Simulation summary

crystal & symmetry & method & remark & net magnetic moment [μB/formula unit] \\
\hline
monoclinic BaMn2Ru4O11 & C2/c & r2SCAN & - & 2.00 \\
triclinic Ca5Co3Si4O16 & P-1 & r²SCAN+U & the magnetic order is undecided & 9.00 \\
ilmenite-type NiMnO3 & R-3 & PBEsol & - & 1.0 \\
Ni3PtSi4 & P21/m & r2SCAN & - & 0.00 \\